Computed values

## Ca3GaO in Pm-3m, (100) surface
DFT-r2SCAN results
remark: on the Ca2O side of (100), nearest to Ca
r2SCAN activation energy for H$_{2}$ dissociation from the gas phase: 0.245 eV
DFT-r2SCAN transition-state energy for bond cleavage in H$_{2}$: 0.25 eV